Simulation summary

| Formula | Symmetry | Theory | Result |
|---|---|---|---|
| LiGa₂AsSe₂ | I4̄m2 | DFT-r2SCAN | G 26 GPa; elastic modulus (E) 65 GPa |
| U₂Co₂In | P4/mbm | DFT-r2SCAN | G 22.4 GPa; elastic modulus (E) 62.0 GPa; Poisson's ratio (μ) 0.38; density 12.6 g/cm³; K 85.7 GPa; universal anisotropy 12 |
| PrMg₂Cu₉ | P6₃/mmc | DFT-r2SCAN | G 44.6 GPa; elastic modulus (E) 118 GPa; Poisson's ratio (μ) 0.32; density 7.21 g/cm³; K 108 GPa; universal anisotropy 0.02 |
| ordered Mg₀.₂₅Zn₀.₇₅Pd | P4/mmm | DFT-r2SCAN | G 56.2 GPa; elastic modulus (E) 149 GPa; Poisson's ratio (μ) 0.33; density 9.38 g/cm³; K 143 GPa; universal anisotropy 1.2 |
| ThCr₂B₆ | Immm | DFT-r2SCAN | G 223 GPa; elastic modulus (E) 517 GPa |
| Ti₂MnPd | P4/mmm | DFT-r2SCAN | G 59.8 GPa; elastic modulus (E) 162 GPa; Poisson's ratio (μ) 0.35; density 7.50 g/cm³; K 183 GPa; universal anisotropy 0.31 |
| Ba₂SrS₃ | P3̄m1 | r2SCAN+rVV10 | G 28.9 GPa; elastic modulus (E) 72.4 GPa; Poisson's ratio (μ) 0.25; density 4.12 g/cm³; K 48.8 GPa; universal anisotropy 0.83 |
| K₉Sm₃Si₁₂O₃₂F₂ | P1̄ | DFT-r2SCAN | G 32.0 GPa; elastic modulus (E) 80.5 GPa; Poisson's ratio (μ) 0.26; density 3.14 g/cm³; K 54.9 GPa; universal anisotropy 0.50 |